Simulation summary

We ran DFT-r2SCAN on CaIn (space group No. 221) and found that its unit cell volume (Z = 1) is 56.72 Å³.